Calculated properties

At the r²SCAN level, Sn2Pb3Se3Te2 [#166] shows a cell volume V (hexagonal axes) of 918.9 Å³ and a number of atoms in the cell of 30.

According to PET-OMat-S (machine-learned potential), VW3C4 [#42] has a unit cell volume (Z = 4) of 327.8 Å³.

At the PET-OMat-S (machine-learned potential) level, CaLa2Pt2PdSn3 [Amm2] shows a cell volume V (Z = 2) of 427.0 Å³.

At the r²SCAN level, Ir3AsS4 [Cc] shows a conventional cell volume (32 atoms) of 518.4 Å³ and a volume per atom of 16.20 Å³.